Calculated properties

When GaAlP2 in P3m1 is calculated with GFN1-xTB (tight binding), the V/N is 21.9 Å^3/atom.

We ran r2SCAN on cubic Zn₇Al in Fm-3m, no. 225 and found that its V/N is 14.6 Å^3/atom.